First-principles data

At the DFT (r2SCAN) level, tetragonal LaY<sub>2</sub>Au<sub>3</sub> intermetallic (P4/mmm, no. 123) shows an unscreened free-carrier plasma energy ħω_p of 4.94 eV, a lowest principal unscreened plasma frequency of 3.73 eV, a first (lowest) plasmon energy of 11.90 eV, a quasi-static Q<sub>LSPR</sub> (−ε<sub>1</sub>/ε<sub>2</sub>) at 633 nm of 0.41, a solar absorptance α<sub>s</sub> (opaque) of 38 % and a luminous transmittance T<sub>lum</sub> for a 10 nm thin film of 39 %.
At the DFT (r2SCAN) level, monoclinic Mg<sub>2</sub>HfPd<sub>8</sub> intermetallic (C2/m, no. 12) shows an unscreened free-carrier plasma energy ħω_p of 3.51 eV, a lowest principal unscreened plasma frequency of 3.00 eV, a first (lowest) plasmon energy of 9.30 eV, a quasi-static Q<sub>LSPR</sub> (−ε<sub>1</sub>/ε<sub>2</sub>) at 633 nm of 0.09, a solar absorptance α<sub>s</sub> (opaque) of 40 % and a luminous transmittance T<sub>lum</sub> for a 10 nm thin film of 21 %.
At the DFT (r2SCAN) level, tetragonal yttrium palladium aluminum germanide Y<sub>2</sub>Pd<sub>3</sub>AlGe<sub>4</sub> (P-4m2, no. 115) shows an unscreened free-carrier plasma energy ħω_p of 4.02 eV, a lowest principal unscreened plasma frequency of 2.13 eV, a first (lowest) plasmon energy of 15.48 eV, a solar absorptance α<sub>s</sub> (opaque) of 45 %, a luminous transmittance T<sub>lum</sub> for a 10 nm thin film of 27 % and a width of the energy range where the principal components of Re ε differ in sign of 0.00 eV.
According to DFT (r2SCAN), orthorhombic Cu<sub>2</sub>ZnAl intermetallic (Pmm2, no. 25) has an unscreened free-carrier plasma energy ħω_p of 7.94 eV, a lowest principal unscreened plasma frequency of 7.62 eV, a first (lowest) plasmon energy of 15.35 eV, a solar absorptance α<sub>s</sub> (opaque) of 29 %, a luminous transmittance T<sub>lum</sub> for a 10 nm thin film of 20 % and a width of the energy range where the principal components of Re ε differ in sign of 0.00 eV.
According to r2SCAN+rVV10, tetragonal Ba₂USe₂S₂ (#139) has an unscreened free-carrier plasma energy ħω_p of 1.33 eV, a lowest principal unscreened plasma frequency of 0.27 eV, a first (lowest) plasmon energy of 0.67 eV, a width Δ(ħω) of the transparency band above the plasmon of 0.12 eV, a solar absorptance α<sub>s</sub> (opaque) of 80 % and a luminous transmittance T<sub>lum</sub> for a 10 nm thin film of 81 %.
At the DFT (r2SCAN) level, tetragonal VMo<sub>4</sub>Cr intermetallic (P4/mmm, no. 123) shows an unscreened free-carrier plasma energy ħω_p of 7.27 eV, a lowest principal unscreened plasma frequency of 7.15 eV, a first (lowest) plasmon energy of 11.15 eV, a solar absorptance α<sub>s</sub> (opaque) of 34 %, a luminous transmittance T<sub>lum</sub> for a 10 nm thin film of 12 % and a width of the energy range where the principal components of Re ε differ in sign of 0.00 eV.
At the DFT (r2SCAN) level, monoclinic HfTi<sub>4</sub>Ru intermetallic (C2/m, no. 12) shows an unscreened free-carrier plasma energy ħω_p of 2.82 eV, a lowest principal unscreened plasma frequency of 2.54 eV, a first (lowest) plasmon energy of 9.65 eV, a solar absorptance α<sub>s</sub> (opaque) of 42 %, a luminous transmittance T<sub>lum</sub> for a 10 nm thin film of 16 % and a width of the energy range where the principal components of Re ε differ in sign of 0.00 eV.
At the DFT (r2SCAN) level, monoclinic Mg<sub>3</sub>Au<sub>4</sub>Al<sub>2</sub> intermetallic (C2/m, no. 12) shows an unscreened free-carrier plasma energy ħω_p of 7.08 eV, a quasi-static Q<sub>LSPR</sub> (−ε<sub>1</sub>/ε<sub>2</sub>) at 633 nm of 0.69, a solar absorptance α<sub>s</sub> (opaque) of 24 %, a luminous transmittance T<sub>lum</sub> for a 10 nm thin film of 22 %, a width of the energy range where the principal components of Re ε differ in sign of 0.00 eV and an absorptive part ε<sub>2</sub> of the interband dielectric function averaged from 800 to 2500 nm of 39.
At the DFT (r2SCAN) level, cubic YMg<sub>2</sub>Al intermetallic (F-43m, no. 216) shows an unscreened free-carrier plasma energy ħω_p of 3.42 eV, a first (lowest) plasmon energy of 12.54 eV, a solar absorptance α<sub>s</sub> (opaque) of 39 %, a luminous transmittance T<sub>lum</sub> for a 10 nm thin film of 17 % and an absorptive part ε<sub>2</sub> of the interband dielectric function averaged from 800 to 2500 nm of 46.
At the DFT (r2SCAN) level, monoclinic calcium scandium hafnium arsenide Ca<sub>2</sub>ScHfAs<sub>4</sub> (P2/m, no. 10) shows an unscreened free-carrier plasma energy ħω_p of 3.02 eV, a lowest principal unscreened plasma frequency of 2.32 eV, a first (lowest) plasmon energy of 16.49 eV, a solar absorptance α<sub>s</sub> (opaque) of 61 %, a luminous transmittance T<sub>lum</sub> for a 10 nm thin film of 40 % and a width of the energy range where the principal components of Re ε differ in sign of 0.00 eV.
According to DFT (r2SCAN), hexagonal YAgSn intermetallic (P6<sub>3</sub>mc, no. 186) has an unscreened free-carrier plasma energy ħω_p of 1.80 eV, a lowest principal unscreened plasma frequency of 1.25 eV, a first (lowest) plasmon energy of 12.87 eV, a solar absorptance α<sub>s</sub> (opaque) of 50 %, a luminous transmittance T<sub>lum</sub> for a 10 nm thin film of 18 % and a width of the energy range where the principal components of Re ε differ in sign of 0.00 eV.
At the DFT (r2SCAN) level, tetragonal Co<sub>2</sub>MnAl intermetallic (P4/mmm, no. 123) shows an unscreened free-carrier plasma energy ħω_p of 3.37 eV, a lowest principal unscreened plasma frequency of 3.27 eV, a first (lowest) plasmon energy of 17.90 eV, a solar absorptance α<sub>s</sub> (opaque) of 48 %, a luminous transmittance T<sub>lum</sub> for a 10 nm thin film of 24 % and a width of the energy range where the principal components of Re ε differ in sign of 0.00 eV.
According to DFT (r2SCAN), tetragonal Sc<sub>2</sub>Pd<sub>9</sub>In intermetallic (P4/mmm, no. 123) has an unscreened free-carrier plasma energy ħω_p of 3.92 eV, a lowest principal unscreened plasma frequency of 2.96 eV, a first (lowest) plasmon energy of 9.00 eV, a solar absorptance α<sub>s</sub> (opaque) of 42 %, a luminous transmittance T<sub>lum</sub> for a 10 nm thin film of 13 % and a width of the energy range where the principal components of Re ε differ in sign of 0.00 eV.
According to DFT (r2SCAN), monoclinic Ti<sub>2</sub>Nb<sub>3</sub>Mo<sub>2</sub> intermetallic (C2/m, no. 12) has an unscreened free-carrier plasma energy ħω_p of 4.76 eV, a lowest principal unscreened plasma frequency of 3.85 eV, a first (lowest) plasmon energy of 10.60 eV, a quasi-static Q<sub>LSPR</sub> (−ε<sub>1</sub>/ε<sub>2</sub>) at 633 nm of 0.18, a solar absorptance α<sub>s</sub> (opaque) of 33 % and a luminous transmittance T<sub>lum</sub> for a 10 nm thin film of 18 %.
According to DFT (r2SCAN), tetragonal Ca<sub>2</sub>Cu<sub>3</sub>AgAl<sub>4</sub> intermetallic (P-4m2, no. 115) has an unscreened free-carrier plasma energy ħω_p of 5.98 eV, a lowest principal unscreened plasma frequency of 4.54 eV, a first (lowest) plasmon energy of 12.49 eV, a quasi-static Q<sub>LSPR</sub> (−ε<sub>1</sub>/ε<sub>2</sub>) at 633 nm of 1.1, a solar absorptance α<sub>s</sub> (opaque) of 24 % and a luminous transmittance T<sub>lum</sub> for a 10 nm thin film of 37 %.
According to DFT (r2SCAN), orthorhombic Sr<sub>2</sub>InSn<sub>5</sub> intermetallic (Immm, no. 71) has an unscreened free-carrier plasma energy ħω_p of 6.46 eV, a lowest principal unscreened plasma frequency of 6.13 eV, a first (lowest) plasmon energy of 12.35 eV, a quasi-static Q<sub>LSPR</sub> (−ε<sub>1</sub>/ε<sub>2</sub>) at 633 nm of 1.4, a solar absorptance α<sub>s</sub> (opaque) of 21 % and a luminous transmittance T<sub>lum</sub> for a 10 nm thin film of 25 %.
According to DFT (r2SCAN), orthorhombic Ag<sub>2</sub>Nb<sub>3</sub>TeSe<sub>6</sub> (Amm2, no. 38) has an unscreened free-carrier plasma energy ħω_p of 1.78 eV, a lowest principal unscreened plasma frequency of 1.23 eV, a first (lowest) plasmon energy of 0.65 eV, a width Δ(ħω) of the transparency band above the plasmon of 0.46 eV, a solar absorptance α<sub>s</sub> (opaque) of 62 % and a luminous transmittance T<sub>lum</sub> for a 10 nm thin film of 36 %.
According to DFT (r2SCAN), tetragonal scandium rhodium silicide ScRh<sub>2</sub>Si (I4/mmm, no. 139) has an unscreened free-carrier plasma energy ħω_p of 4.91 eV, a lowest principal unscreened plasma frequency of 2.18 eV, a first (lowest) plasmon energy of 15.91 eV, a solar absorptance α<sub>s</sub> (opaque) of 47 %, a luminous transmittance T<sub>lum</sub> for a 10 nm thin film of 28 % and a width of the energy range where the principal components of Re ε differ in sign of 0.78 eV.
According to DFT (r2SCAN), orthorhombic LaIr<sub>2</sub>Al<sub>10</sub> intermetallic (Cmcm, no. 63) has an unscreened free-carrier plasma energy ħω_p of 2.67 eV, a lowest principal unscreened plasma frequency of 2.49 eV, a first (lowest) plasmon energy of 16.40 eV, a solar absorptance α<sub>s</sub> (opaque) of 40 %, a luminous transmittance T<sub>lum</sub> for a 10 nm thin film of 14 % and a width of the energy range where the principal components of Re ε differ in sign of 0.00 eV.
At the DFT (r2SCAN) level, orthorhombic BaCaPd<sub>2</sub> intermetallic (Amm2, no. 38) shows an unscreened free-carrier plasma energy ħω_p of 1.72 eV, a lowest principal unscreened plasma frequency of 1.26 eV, a first (lowest) plasmon energy of 6.31 eV, a quasi-static Q<sub>LSPR</sub> (−ε<sub>1</sub>/ε<sub>2</sub>) at 633 nm of 0.04, a solar absorptance α<sub>s</sub> (opaque) of 50 % and a luminous transmittance T<sub>lum</sub> for a 10 nm thin film of 38 %.
According to DFT (r2SCAN), orthorhombic Ca<sub>4</sub>Ag<sub>3</sub>Zn intermetallic (Pmm2, no. 25) has an unscreened free-carrier plasma energy ħω_p of 4.25 eV, a lowest principal unscreened plasma frequency of 3.77 eV, a first (lowest) plasmon energy of 10.05 eV, a quasi-static Q<sub>LSPR</sub> (−ε<sub>1</sub>/ε<sub>2</sub>) at 633 nm of 1.0, a solar absorptance α<sub>s</sub> (opaque) of 26 % and a luminous transmittance T<sub>lum</sub> for a 10 nm thin film of 44 %.
According to DFT (r2SCAN), orthorhombic scandium nickel boride ScNi<sub>2</sub>B<sub>4</sub> (Immm, no. 71) has an unscreened free-carrier plasma energy ħω_p of 3.90 eV, a lowest principal unscreened plasma frequency of 3.49 eV, a first (lowest) plasmon energy of 20.82 eV, a quasi-static Q<sub>LSPR</sub> (−ε<sub>1</sub>/ε<sub>2</sub>) at 633 nm of 0.00, a solar absorptance α<sub>s</sub> (opaque) of 47 % and a luminous transmittance T<sub>lum</sub> for a 10 nm thin film of 27 %.
According to DFT (r2SCAN), orthorhombic Ca<sub>2</sub>ZnAl<sub>2</sub> intermetallic (Immm, no. 71) has an unscreened free-carrier plasma energy ħω_p of 4.40 eV, a lowest principal unscreened plasma frequency of 2.84 eV, a first (lowest) plasmon energy of 11.23 eV, a quasi-static Q<sub>LSPR</sub> (−ε<sub>1</sub>/ε<sub>2</sub>) at 633 nm of 0.43, a solar absorptance α<sub>s</sub> (opaque) of 38 % and a luminous transmittance T<sub>lum</sub> for a 10 nm thin film of 29 %.
According to DFT (r2SCAN), tetragonal YAu<sub>2</sub>Al<sub>2</sub> intermetallic (P4/nmm, no. 129) has an unscreened free-carrier plasma energy ħω_p of 5.56 eV, a lowest principal unscreened plasma frequency of 4.71 eV, a first (lowest) plasmon energy of 12.07 eV, a quasi-static Q<sub>LSPR</sub> (−ε<sub>1</sub>/ε<sub>2</sub>) at 633 nm of 0.49, a solar absorptance α<sub>s</sub> (opaque) of 37 % and a luminous transmittance T<sub>lum</sub> for a 10 nm thin film of 38 %.